Computed values

1. LiAmS2 in R-3m: r2SCAN volume of the conventional unit cell (hexagonal axes) 255.5 Å³, number of formula units Z 3, volume per atom 21.29 Å³